Calculations on Rb2NiP2 [Cmcm] with r2SCAN+rVV10 yield a closest P–P contact distance of 2.18 angstrom, a nearest-neighbour bond length d(Ni–P) of 2.23 angstrom, a nearest-neighbour bond length d(Rb–Ni) of 3.29 angstrom and a nearest-neighbour bond length d(Rb–P) of 3.40 angstrom.
Calculations on Hg2CdO2(SO4) [P-1] with r2SCAN+rVV10 yield a magnetic moment of 0.0 μB/atom.
Calculations on RbGdW2O8 [C2/c] with DFT (r2SCAN) yield a 1D u_rms(Rb) at 298 K of 0.104 angstrom, a 1D u_rms(Gd) at 298 K of 0.070 angstrom, a 1D u_rms(W) at 298 K of 0.064 angstrom and a 1D u_rms(O) at 298 K of 0.088 angstrom.
Calculations on the cubic sodium selenide (111)/cubic strontium chloride (111) interface, fit 2 with r2SCAN+rVV10 yield a work of interfacial separation of 0.171 J/m², a shortest distance across the interface of 2.73 angstrom and an interface dipole barrier of 0.0749 eV.
With r2SCAN+D4, we obtain for a neutral K vacancy (VK) (8-fold site) in K2As3 [Fmmm] (30-atom cell, K-rich) a defect formation enthalpy ΔH_f of 2.1 eV.
Calculations on ZrCu4Si2 [P42/mnm] with DFT (r2SCAN) yield a lightness in the CIE L*a*b* color space of 74, a CIELAB a* of 1, a b* value of 2 and a chroma C* of 2.
With DFT (r2SCAN), we obtain for AlAsS4 [I222] (remark: signs depend on the cell's orientation) a second harmonic generation (SHG) coefficient d14 of 10.5 pm/V.
Calculations on an In-on-Zn substitution (InZn) in ZnP2S6 [C2/c] with hybrid DFT (HSE06) yield a charge-state transition level (+/-) referenced to the VBM of 1.87 eV, a charge-state transition level (+/-) under the CBM of 1.18 eV, a charge-state transition level (-/3-) referenced to the VBM of 2.14 eV and a charge-state transition level (-/3-) under the CBM of 0.91 eV.
Calculations on SrNbP [P4/nmm] with r2SCAN+rVV10 yield a worst-axis resistivity scaling figure of merit ρ_0 × λ of 224 ×10⁻¹⁶ Ω m².
With HISS, we obtain for ScGa2Al3 [P-4m2] a lowest ω_opt(Γ) (< 0 if imaginary) of 79.11 cm^-1.
With optB88-vdW, we obtain for a Ga-on-Al substitution (GaAl) in Ba2CaPt7Al2 [C2/m] (1 in 6) (remark: doubtful: it includes the strain energy of another functional's geometry) a substitution energy E_sub of 0.8 eV.
With r2SCAN+rVV10, we obtain for In7Bi5 [Cm] a ⟨q_Bader⟩(In) of 0.14 e and a ⟨q_Bader⟩(Bi) of -0.19 e.
Calculations on BaSr3Ni [Pm-3m] with DFT (r2SCAN) yield a lightness in the CIE L*a*b* color space of 76, a CIELAB a* of -2, a b* value of -4 and a chroma C* of 5.
Calculations on CsTlRuO4 [I-4] with hybrid DFT (HSE06) yield a maximum absolute local magnetic moment on Ru (atomic-sphere integration) of 0.83 μB and a maximum absolute local magnetic moment on O (atomic-sphere integration) of 0.17 μB.
Calculations on a Cl-on-O substitution (ClO) in MgTe2O5 [Pbcn] (site 8d at 0.19 0.21 0.18) with r2SCAN with HSE06 band edges yield a charge-state transition level (+/-) referenced to the VBM of 2.03 eV and a charge-state transition level (+/-) under the CBM of 1.34 eV.
Calculations on a neutral native As interstitial (As_i) in Ga4Al4P5As3 [Pmm2] (32-atom cell, from the pure elements) with optPBE-vdW (remark: doubtful: it includes the strain energy of another functional's geometry) yield a defect formation enthalpy ΔH_f of 3.8 eV.
With r2SCAN with HSE06 band edges, we obtain for a H interstitial (H_i) in thortveitite-type scandium disilicate (in the growth that favours it most) a ΔE_f(q = +1) with the Fermi energy at the VBM of -2.09 eV and a ΔE_f(q = -1) with the Fermi energy at the VBM of 6.83 eV.
With hybrid DFT (HSE06), we obtain for BaCrCoP2 [I-4m2] a calculated band gap of 0.0 eV.
With DFT (r2SCAN), we obtain for the VPd2/β-Ga2O3(010) interface an interfacial energy σ of 0.94 J/m².
With DFT-PBEsol, we obtain for SrCuBi [P63/mmc] a shear elastic modulus of 31 GPa and an elastic modulus (E) of 76 GPa.
With DFT (r2SCAN), we obtain for double perovskite Ba2YSbO6 [Fm-3m] a band gap pressure coefficient of 80.7 meV/GPa, a calculated hydrostatic deformation potential of the gap (dE_g/dlnV) of -11.6 eV, a calculated a_V (lowest direct gap) of -11.6 eV and a modulus of hydrostatic compression of 144 GPa.
Calculations on K3Cu2HgF9 [P-3m1] with hybrid DFT (HSE06) yield a maximum absolute local magnetic moment on Cu (atomic-sphere integration) of 0.85 μB.
Calculations on NiSnAs [P21/c] with DFT (r2SCAN) yield a main component V_zz of the EFG tensor at As of 12.8 ×10²¹ V/m², a (V_xx − V_yy)/V_zz at the As site of 0.56, a modulus of the arsenic nuclear quadrupole coupling e²Qq/h of 96.3 MHz and a highest nuclear quadrupole resonance frequency of arsenic of 50.6 MHz.
With DFT (r2SCAN), we obtain for PdBi [P63/mmc] a N_4d(E_F) of Pd in states/(eV·Pd atom) of 0.25, a N_6s(E_F) of Bi in states/(eV·Bi atom) of 0.056 and a N_6p(E_F) of Bi in states/(eV·Bi atom) of 0.48.
Calculations on Cd4Zn3S5Te2 [R3m] (+0.5% biaxial strain in the (0001) plane) with hybrid DFT (HSE06) yield a calculated band gap of 0.5 eV.
With DFT (r2SCAN), we obtain for La7Rh4Pd [Cm] a N_5d(E_F) of La in states/(eV·La atom) of 0.78, a N_4f(E_F) of La in states/(eV·La atom) of 0.074, a N_4d(E_F) of Rh in states/(eV·Rh atom) of 0.14 and a N_4d(E_F) of Pd in states/(eV·Pd atom) of 0.059.
With r2SCAN+rVV10, we obtain for BaY2MgO5 [Pnma] a volume per atom of 14 A^3/atom.
Calculations on YbMnGe [P-62m] with DFT (r2SCAN) yield a magnitude of the Yb spin magnetic moment with spin-orbit coupling of 0.18 μB and a magnitude of the Mn spin magnetic moment with spin-orbit coupling of 3.95 μB.
Calculations on Zr3InS [Cmcm] with DFT (r2SCAN) yield a ⟨q_Bader⟩(Zr) of 1.12 e, a ⟨q_Bader⟩(In) of -1.53 e and a ⟨q_Bader⟩(S) of -1.83 e.
Calculations on SrFeIrSe6 [P312] with hybrid DFT (HSE06) (remark: doubtful; without LO-TO splitting) yield a maximum zone-center phonon frequency (no LO-TO splitting) of 221 cm^-1.
Calculations on Ag6SeSF2 [P1] with DFT (r2SCAN) (remark: without LO-TO splitting) yield a maximum zone-center phonon frequency (no LO-TO splitting) of 294 cm^-1.
Calculations on WNi9Sn2 [P4/mmm] with DFT (r2SCAN) yield a Sn 5p orbital occupancy per atom of 3.0 and a Sn 5p-band center vs. E_F (occupied states) of -4.80 eV.